crystal; symmetry; system; functional; result
Ba3Ni4Ge4; Immm; -; r2SCAN; volume per atom 21.7 Å³/atom
monoclinic ordered AgSe₀.₅S₀.₅; #8; -; PBEsol; "density of states within about 0.4 eV of the Fermi energy 0.390 states/eV per atom; highest Γ-point phonon frequency of the simulation cell 269.9 cm⁻¹; ΔE_mix vs. C2/m AgSe and C2/m AgS 0.253 meV per atom"
monoclinic Mg₂NiSi₂; #12; -; r2SCAN; "mean Bader effective charge QB of Mg 1.61 e; mean Bader effective charge QB of Ni -1.02 e; mean Bader effective charge QB of Si -1.10 e"
monoclinic K₃Gd(PO₄)₂; #11; -; r2SCAN; "Vzz(Gd) -14.2 ×10²¹ V/m²; gadolinium electric field gradient (EFG) asymmetry parameter 0.04; magnitude of the Gd quadrupole coupling constant 437 MHz; highest pure quadrupole resonance frequency of gadolinium 218 MHz"
tetragonal Ba₂PdO₂F₂(001) surface; #139; terminated by half a layer of F, with Ba beneath; r2SCAN; surface relaxation Δz of the outer F atoms (relative to the slab center, outward positive) -0.84 Å
tetragonal Y₂RuRh; #123; -; r2SCAN; volume per atom 19.7 Å³/atom
rubidium iodate (112̄0) (R3m) on actinium oxybromide (001) (P4/nmm); -; -; r2SCAN+rVV10; "W_sep 0.368 J m⁻²; closest atomic contact across the interface 2.73 Å; interface dipole Δ -1.20 eV"
P41212 SiO2(100) on I4/mmm Ba2ZnN2(001); -; -; r2SCAN+rVV10; closest atomic contact across the interface 1.64 Å